Simulation summary

We ran r2SCAN with HSE06 band edges on V_{Mg} in magnesium imide in P6/m (6j, frac. coords. 0.07 0.43 0) and found that its N_unpaired (q = +2) is 0.00, its N_unpaired (q = +1) is 1, its N_unpaired (q = 0) is 0.00 and its N_unpaired (q = -2) is 0.00.

We ran r²SCAN on Ca2BN2Cl in Pnma and found that its bulk elastic modulus is 67 GPa.

We ran r²SCAN on Sr2AgGe2Si in Fmmm and found that its shear modulus is 41.9 GPa, its modulus of elasticity in tension is 101 GPa, its Poisson ratio (ν) is 0.20, its calculated density is 5.10 g cm⁻³, its incompressibility K is 54.3 GPa and its universal anisotropic index is 0.50.

When Co4Sn in R-3m (double counting: fixed, bands: r2scan, kelvin: 600) is calculated with r2SCAN+DMFT at 600 K with a fixed double counting, the magnetic-ion PDOS normalized to the total DOS at the poorer DMFT gap edge (0 when the gap is absent or determined by a wide band) is 0.00 %.

When Na2SrSiSe4 in I-42m is calculated with WC, the reciprocal of the direction-averaged inverse hole effective mass is 0.943 m₀.

We ran GGA-PBEsol on Ga substituting for Al in TiCu6Al in Pmm2 (1 in 4) and found that its average DOS within approximately ±0.4 eV of the Fermi level is 0.472 states/eV per atom.

We ran HSE06 + SOC on the GaAs/InxGa1−xAs (x = 0.3125) heterojunction, (110) orientation, at the in-plane lattice constant of GaAs and found that its CBO (In0.3125Ga0.6875As − GaAs) is -0.231 eV, its VBO (GaAs − In0.3125Ga0.6875As) is -0.173 eV, its theoretical energy gap of GaAs is 1.304 eV and its theoretical energy gap of In0.3125Ga0.6875As is 0.901 eV.

We ran r2SCAN+rVV10 on Bi4SnS7 in P-3m1 and found that its maximum phonon frequency is 266 1/cm, its phonon band center is 143 1/cm, its Debye temperature Θ_D based on the mean phonon frequency ⟨ω⟩ is 274 K, its widest phononic band gap is 0 1/cm, its zero-point energy is 26.6 meV/atom and its heat capacity per unit mass at constant volume and 298 K is 0.242 J g⁻¹ K⁻¹.

When Fe3Ge2 in R-3m is calculated with r²SCAN, the E_form is 0.0 eV atom⁻¹.

We ran r²SCAN on Pt_{Ag} in Ag4Zn in C2/m (site fraction 1/24) and found that its average DOS within approximately ±0.4 eV of the Fermi level is 0.263 states/eV per atom.

When the (001) Pd2Au4In3 surface in C2/c (slab thickness = 10.2 Å) is calculated with HSE, the WF is 4.6 eV.

We ran r2SCAN+rVV10 on indium(III) telluride in P-3m1 and found that its In 5s PDOS at E_F (states/eV/In atom) is 0.069, its In 5p PDOS at E_F (states/eV/In atom) is 0.050, its Te 5s PDOS at E_F (states/eV/Te atom) is 0.009 and its Te 5p PDOS at E_F (states/eV/Te atom) is 0.52.

When NbVO4 in P2/c is calculated with HSE, the magnitude of the largest V magnetic moment within atomic spheres is 1.52 Bohr magnetons.

We ran r2SCAN+D3(BJ) on Na2HfI6 in R-3 and found that its lowest ω_opt(Γ) (< 0 if imaginary) is 29.30 1/cm.

We ran r²SCAN on LiLa5Si4ON10 in P1 and found that its effective hole mass along a direction 15° from the a axis is 1.4 m₀, its hole effective mass at 11° from the normal to the ac plane is 2.3 m₀ and its hole band mass in a direction inclined at 6° to [001] is 3.5 m₀.

When SFMO in C2/m is calculated with r2SCAN+U, the magnetic moment at the Fe site is 3.95 Bohr magnetons and the magnetic moment at the Mo site is -0.46 Bohr magnetons.

When a hexagonal GaN (11-20)/tetragonal ZrO2 (100) junction is calculated with r2SCAN+rVV10 with HSE06 band edges, the VBO (GaN − ZrO2) is 1.89 eV and the CBO (GaN − ZrO2) is -0.604 eV. In the lab, the interface of GaN with ZrO2 shows a valence band offset of 1 eV (GaN's edge is the higher, film, ZrO2 by atomic layer deposition, XPS) and a conduction band offset of 1.2 eV (ZrO2's edge is the higher, film, ZrO2 by atomic layer deposition, XPS).

When Ba_{Rb} in Rb2NaMgF6 in I4/mmm (site fraction 1/6) is calculated with DFT-LDA (remark: doubtful: it includes the strain energy of another functional's geometry), the substitution energy is -6.9 eV.

We ran r²SCAN on Y2Rh12P7 in P-3 and found that its Y 4d PDOS at E_F (states/eV/Y atom) is 0.49, its Rh 4d PDOS at E_F (states/eV/Rh atom) is 0.78 and its P 3p PDOS at E_F (states/eV/P atom) is 0.29.

When Mo2Rh5Pt in Amm2 is calculated with r²SCAN, the density of states at the Fermi energy is 0.83 per eV per atom.

We ran r²SCAN on cubic La2O3 in Ia-3 and found that its bulk/shear modulus ratio is 2.79, its v_l is 5.46 km/s, its v_t is 2.69 km/s, its v_m is 3.02 km/s, its characteristic Debye temperature Θ is 341 K and its minimum phonon thermal conductivity is 0.87 W/m-K. When La2O3 (P-3m1) is measured, the Debye temperature is 433 K.

When C4H6N6S3 in C2/c is calculated with DFT-LDA, the theoretical energy band gap is 1.7 eV.

We ran PBEsol+DMFT on Ti2Fe2RhPdAl2 in P-4m2 and found that its largest lasting magnetic moment of any d shell in the paramagnetic regime is 0.406 Bohr magnetons, its maximum short-time (τ = 0) d-shell moment is 1.716 Bohr magnetons and its quasiparticle mass enhancement is 1.503.

We ran r²SCAN on Sc2Pt7Al12 in P-6 and found that its interband contribution to ε_2 at 0.5 eV is 92, its interband contribution to ε_2 at 0.75 eV is 74, its interband contribution to ε_2 at 1 eV is 55, its interband contribution to ε_2 at 1.25 eV is 33, its interband contribution to ε_2 at 1.5 eV is 28 and its interband contribution to ε_2 at 2 eV is 17.

When NbIr3In2 in P4/mmm is calculated with r²SCAN (remark: metallic, and in good metals electrons carry most of the heat), the bulk/shear modulus ratio is 2.46, the v_l is 4.65 km/s, the v_t is 2.39 km/s, the v_m is 2.67 km/s, the characteristic Debye temperature Θ is 313 K and the minimum phonon thermal conductivity is 0.81 W/m-K.

We ran r2SCAN + SOC on copper indium sulfide in R3m (remark: The undoped crystal's own electrons and holes change the coefficient by 10 μV/K or more up to 10²⁰ per cm³ at 300 K, up to 10²⁰ at 600 K and up to 10²¹ at 900 K, and the second set's often at heavier doping and lower temperature too. Those values, of which some even have their sign reversed, hang on the overlap, and on giving electrons and holes the same relaxation time. r2SCAN can close a real gap. HSE06 gives these bands a gap of 0.02 eV) and found that its intrinsic a-axis conductivity per unit relaxation time (σ_a/τ) at T = 300 K is 7.4 ×10¹⁸ per Ω m s, its intrinsic a-axis conductivity per unit relaxation time (σ_a/τ) at T = 600 K is 13 ×10¹⁸ per Ω m s, its intrinsic a-axis conductivity per unit relaxation time (σ_a/τ) at T = 900 K is 19 ×10¹⁸ per Ω m s, its undoped electrical conductivity over relaxation time along the c axis at 300 K is 3.7 ×10¹⁸ per Ω m s, its undoped electrical conductivity over relaxation time along the c axis at 600 K is 7.4 ×10¹⁸ per Ω m s and its undoped electrical conductivity over relaxation time along the c axis at 900 K is 11 ×10¹⁸ per Ω m s.

When C18H16 in P2_1/c is calculated with r2SCAN+rVV10, the NN C–H separation is 1.08 angstrom and the minimum C–C interatomic distance is 1.33 angstrom.

We ran r²SCAN on SrIn5 in P6/mmm and found that its bulk elastic modulus is 37 GPa.

We ran r2SCAN+rVV10 on amorphous Hf75Si25 oxynitride with 50% N (remark: a learned potential made the glass) and found that its 300 K min. thermal conductivity (Cahill-Pohl) is 0.95 W/m-K, its Cahill-Pohl minimum thermal conductivity at high temperature is 1.1 W/m-K, its P-wave velocity V_P is 5.06 km/s and its S-wave velocity is 2.63 km/s.

We ran r²SCAN on Sr3Au3Zn8 in Immm and found that its reflectivity for light of wavelength 450 nm is 63 %, its reflectivity for light of wavelength 550 nm is 63 %, its reflectivity for light of wavelength 633 nm is 68 % and its reflectivity for light of wavelength 650 nm is 68 %.

We ran HSE06+D3(BJ) on TiSnPtSe6 in P3m1 (uniaxial strain ε = +1% along [1-100]) (remark: doubtful) and found that its theoretical energy band gap is 0.3 eV.

When LaRh2Bi3 in Pmc2_1 is calculated with r²SCAN, the density of states at the Fermi energy is 0.63 per eV per atom.